Simulation summary

Zr2PdPt5 (Pbam) by DFT-r2SCAN → 400–700 nm absorption cross section per volume of a sphere in water in the small-particle limit 6.4 μm²/μm³, 700–1350 nm absorption cross section per volume of a sphere in water in the small-particle limit 1.4 μm²/μm³
Pd3Cu2Au8 (P2/m) by DFT-r2SCAN → real part of the dielectric constant at a wavelength of 633 nm -8.3, dielectric loss factor ε″ at 633 nm wavelength 15
YScMn2CSi2 (0 1 0) surface (Cm), t_film = 9.2 Å by DFT-r2SCAN → net spin moment 0.7 μB/atom
YAsSe (Pnma) by DFT-r2SCAN → square root of the a-axis mean-square displacement of Y at 298 K 0.084 angstrom, rms displacement of Y along the b axis at 298 K 0.074 angstrom, u_rms,∥c(Y, 298 K) 0.076 angstrom, square root of the a-axis mean-square displacement of As at 298 K 0.084 angstrom, rms displacement of As along the b axis at 298 K 0.084 angstrom, u_rms,∥c(As, 298 K) 0.084 angstrom
Cs2Rb2CdSb2 (R-3m) by r2SCAN + spin-orbit coupling → spin splitting of the valence band 0.00 meV, k-linear spin-splitting coefficient of the valence band 0.00 eV Å, conduction-band spin splitting 0.00 meV, conduction band spin splitting parameter αc 0.00 eV Å
Be2PN3 (Cmc2_1), C incorporated on the N sublattice, at (0, 0.35, 0.86), Wyckoff 4a by DFT-HSE06 → charge-state transition level (0/+1) referenced to the VBM 0.29 eV, charge-state transition level (0/+1) under the CBM 6.04 eV, charge-state transition level (-1/0) referenced to the VBM 1.66 eV, charge-state transition level (-1/0) under the CBM 4.67 eV
Cu2CoSiSe4 (I-42m) by SevenNet-l3i5 (machine-learned potential) → elastic-constant Debye temperature TD 245.2 K
Sr2ScMoO6 (P-1) by r2SCAN+U → number of electrons in occupied 3d states per Sc atom 1.3, centre of gravity of the occupied Sc 3d states with respect to the top of the valence band -4.05 eV, number of electrons in occupied 4d states per Mo atom 3.5, centre of gravity of the occupied Mo 4d states with respect to the top of the valence band -5.00 eV, number of electrons in occupied 2p states per O atom 5.1, centre of gravity of the occupied O 2p states with respect to the top of the valence band -3.53 eV
Sr2CuF6 (Cmce), (001) surface, ending in half a plane of F over 2 F and Sr2Cu by DFT-r2SCAN → outward relaxation of surface F atoms relative to the slab center -0.17 angstrom
ordered Cd0.2Hg0.8S0.2Se0.8 (Imm2) by SevenNet-l3i5 (machine-learned potential) → cell volume per atom 30 Å³ per atom
double perovskite strontium yttrium tantalate, Ta on the Y site by r2SCAN with HSE06 band edges (remark: further charges may be stable) → full width at half maximum of the emission band at 300 K for hole capture at charge +1 0.68 eV
Cd2ZnSeTe2 (1 0 0) surface (I-4m2), t_film = 4.4 Å by DFT-HSE06 → E_vac − E_CBM 3.3 eV
LuBiO4 (P2_1/c) by DFT-r2SCAN (remark: elastically unstable) → second-order elastic constant C46 6.8 GPa
BaMnCoAs2 (I-4m2) by DFT-r2SCAN → intraband plasma frequency 0.88 eV, Fermi velocity vF (rms) 2.17 ×10⁵ m/s, bulk resistivity × electron mean free path 156 ×10⁻¹⁶ Ω m², plasma frequency along the direction where it is lowest 0.83 eV, ωp,max 0.98 eV, product of bulk resistivity and mean free path (ρ0λ) along the optimal axis 148 ×10⁻¹⁶ Ω m²
Ca2Ga2O5 (Ima2) by DFT-r2SCAN → average linear thermal expansion coefficient at 100 K 4.8 10⁻⁶/K, average linear thermal expansion coefficient at 200 K 8.7 10⁻⁶/K, average linear thermal expansion coefficient at 300 K 10.5 10⁻⁶/K, average linear thermal expansion coefficient at 400 K 11.3 10⁻⁶/K, average linear thermal expansion coefficient at 500 K 11.8 10⁻⁶/K, average linear thermal expansion coefficient at 700 K 12.3 10⁻⁶/K
CrMnFeGe (F-43m) by DFT-r2SCAN → number of electrons in occupied 4s states per Ge atom 1.4, band center ε_4s − EF of occupied Ge states -9.83 eV, number of electrons in occupied 4p states per Ge atom 3.3, band center ε_4p − EF of occupied Ge states -4.20 eV